## FeAlO3 (space group Pna21), at 300 K
r2SCAN+U results
phononic part of the thermal conductivity: 6.8 W/m-K
isotopically pure lattice thermal conductivity: 6.9 W/m-K
lattice thermal conductivity κL for 100 nm grains: 4.8 W/m-K
thermal diffusivity α (lattice only): 2.3 mm²/s
CV/V: 2.94 MJ/(m³ K)
anharmonic linewidth/frequency (heat-capacity-weighted, %): 1.3

## Er2NiSn6 (space group Cmmm)
r²SCAN results
shear modulus G: 45.0 GPa
elastic modulus: 111 GPa
Poisson ratio: 0.24
theoretical density: 8.60 g/cm^3
bulk modulus −V(∂P/∂V): 70.4 GPa
A^U: 0.21

## tetragonal Cu4Sn2Sr (space group I4/mcm, No. 140), free holes
r2SCAN+SOC results
remark: The undoped crystal's own electrons and holes change the coefficient by 10 μV/K or more up to 10²¹ per cm³ at 300 K, up to 10²¹ at 600 K and up to 10²¹ at 900 K, and the second set's often at heavier doping and lower temperature too. Those values, of which some even have their sign reversed, hang on the overlap, and on giving electrons and holes the same relaxation time. r2SCAN can close a real gap
Seebeck coefficient S at T = 900 K and doping concentration 1e+18 cm⁻³: -4 μV K⁻¹
Seebeck coefficient S at T = 900 K and doping concentration 1e+19 cm⁻³: -4 μV K⁻¹
Seebeck coefficient S at T = 900 K and doping concentration 1e+20 cm⁻³: -4 μV K⁻¹
Seebeck coefficient S at T = 900 K and doping concentration 1e+21 cm⁻³: -8 μV K⁻¹

## h-boron nitride, Be-on-B substitution
DD-RSH-CAM results
remark: further charges may be stable
ε(0/−) − Ev: 1.51 eV
Ec − ε(0/−): 5.23 eV
experimental value: BN (cubic, F-43m): defect level above the valence band 0.23 eV (single crystal, for Be, 298 to 873 K, acceptor, activation energy from resistance slope, resistance vs temperature); BN (zinc blende, F-43m): defect level above the valence band 0.3 eV (for Be, acceptor, activation energy, electrical measurements)

## ilmenite CoMnO3
r2SCAN+U results
mean Bader charge on cobalt atoms: 1.44 e
mean Bader charge on manganese atoms: 2.00 e
mean Bader charge on oxygen atoms: -1.15 e

## tetragonal FeGa2Ir2MnTi2 (space group P-4m2, No. 115)
r²SCAN results
bulk elastic modulus: 169 GPa

## hexagonal As2GaTi6 (space group P-62m, No. 189)
r2SCAN+SOC results
electronic DOS in a window of about ±0.2 eV centered on the Fermi energy: 0.399 states/eV per atom

## α-silicon nitride (space group P31c, No. 159)
r²SCAN results
bulk elastic modulus: 240 GPa
experimental value: bulk modulus 248 GPa (α, polycrystal)

## tetragonal AgCu2GaTe4 (space group I-42m, No. 121)
r2SCAN+rVV10 results
orbital-resolved DOS at EF for Ag 4d (eV⁻¹ per Ag atom): 0.25
orbital-resolved DOS at EF for Cu 3d (eV⁻¹ per Cu atom): 0.45
orbital-resolved DOS at EF for Ga 4s (eV⁻¹ per Ga atom): 0.016
orbital-resolved DOS at EF for Ga 4p (eV⁻¹ per Ga atom): 0.089
orbital-resolved DOS at EF for Te 5s (eV⁻¹ per Te atom): 0.012
orbital-resolved DOS at EF for Te 5p (eV⁻¹ per Te atom): 0.85

## orthorhombic As5Ga3In2 (space group Imm2, No. 44)
evGW0@r2SCAN results
theoretical bandgap energy: 0.9 eV
experimental value: Ga0.6In0.4As (alloy, F-43m): band gap 0.9 eV (polycrystal, direct, n-type, extrapolated to 0 K, optical absorption)

## triclinic PbC4NH5S2 (space group P-1, No. 2)
r²SCAN results
formation enthalpy: -0.1 eV/atom

## monoclinic Ag2Cs2Te4U (space group C2/m, No. 12)
r2SCAN+rVV10 results
formation enthalpy: -0.9 eV/atom